Computed values

Crystal, Space group, Functional, Result
Sr5La19Bi3S29, "P1, No. 1", "Meep, on r2SCAN with the gap of HSE06", wire-grid extinction ratio at 248 nm 48.1 dB
Nb4CN3, Pm-3m, "Meep, on r2SCAN", wire-grid extinction ratio at 248 nm 33.0 dB; wire-grid transmittance at 248 nm 44 %